First-principles data

A substitutional bismuth impurity at the rhenium site (Bi_Re) (site 1 of 2) in MoReS2Te2 (#156) (1 in every 6 substituted) was studied in MACE-MPA-0 (machine-learned potential) (remark: doubtful: it includes the strain energy of another functional's geometry), where its ΔE_sub equals 1.83 eV. Free holes in triclinic Ca5(AsO4)3F apatite was studied in r2SCAN + spin-orbit coupling (remark: The holes are so heavy that they may hop rather than move in bands, which the calculation assumes), where its maximum S²σ/τ at room temperature equals 3.1 ×10¹⁰ W/(m K² s), its maximum S²σ/τ at 600 K equals 4.1 ×10¹⁰ W/(m K² s) and its maximum S²σ/τ at 900 K equals 4.0 ×10¹⁰ W/(m K² s).